First-principles data

Q: What does r²SCAN0 give for grossular garnet Al2Ca3Si3O12?
A: The calculated band gap is 8.34 eV.

Q: What does r2SCAN give for La2C (Fd-3m)?
A: The calculated band gap is 0.00 eV.

Task: estimate the HSE06 result for Ta2CoRu5 (I4/mmm).
Answer: calculated band gap 0.00 eV

Q: What does r²SCANh give for rhombohedral barium nitride hydride (Ba2NH) (R-3m)?
A: The calculated band gap is 1.94 eV.

Task: estimate the HSE12 result for pyrite-type palladium pernitride.
Answer: calculated band gap 0.62 eV

Task: estimate the r2SCAN result for orthorhombic TaThGaSrN3 (Cmcm).
Answer: calculated band gap 0.00 eV

Task: estimate the B3PW91 result for rhombohedral aluminum monoxycarbide (Al2CO) (R-3m) (pressurized to 6 GPa).
Answer: calculated band gap 2.32 eV

Q: What does HSE06 give for trigonal Al2CeBa3O8 (P-3m1)?
A: The calculated band gap is 3.28 eV.

Task: estimate the HSE06 result for rhombohedral ordered Mg0.8Hg0.2Te (R-3m) (pressurized to 2 GPa).
Answer: calculated band gap 0.00 eV

Q: What does r2SCAN give for tetragonal VAlNaO4 (I-4)?
A: The calculated band gap is 0.39 eV.

Q: What does HSE06 give for monoclinic TaLaN3 (P2_1/c)?
A: The calculated band gap is 1.43 eV.

Task: estimate the r2SCAN result for orthorhombic Sn3Fe2Mn (Cmmm).
Answer: calculated band gap 0.00 eV

Q: What does HSE06 give for trigonal Be11YbSe12 (P31m)?
A: The calculated band gap is 1.18 eV.

Q: What does HSE06 give for FeRhAs6 (C2/m)?
A: The calculated band gap is 0.00 eV.

Q: What does HSE06 give for a random alloy of Ga0.969B0.031P (F-43m)?
A: The calculated band gap is 2.22 eV.

Task: estimate the CAM-B3LYP result for monoclinic Pb2NbO8Se2Cl (P2_1) (based on the r2SCAN crystal structure).
Answer: calculated band gap 6.57 eV
Experiment gives Pb2NbO8Se2Cl (monoclinic) a band gap of 3.67 eV.

Q: What does HSE06 give for tetragonal ordered In0.5Al0.5Sb (P-4m2) ((001)-plane biaxial strain: +2%)?
A: The calculated band gap is 1.03 eV.

Q: What does r²SCAN+rVV10 give for monoclinic NbCrSe5 (P2_1/m)?
A: The calculated band gap is 0.00 eV.

Task: estimate the r²SCAN+U result for tetragonal OsMnBiO6 (P4_2nm).
Answer: calculated band gap 0.00 eV

Task: estimate the LDA result for rhombohedral Zn5HgCdSe7 (R3m).
Answer: calculated band gap 0.21 eV

Q: What does HSE06 give for cubic AmRa2LiO6 (Fm-3m)?
A: The calculated band gap is 2.09 eV.

Q: What does TM give for trigonal Ir6CoFe2 (P-31m)?
A: The calculated band gap is 0.00 eV.

Q: What does HISS give for hexagonal Li5Se (P-62m) (in the Ag5Se lattice)?
A: The calculated band gap is 0.00 eV.

Task: estimate the HSE06 result for trigonal CdTlSbCl6 (P312).
Answer: calculated band gap 3.75 eV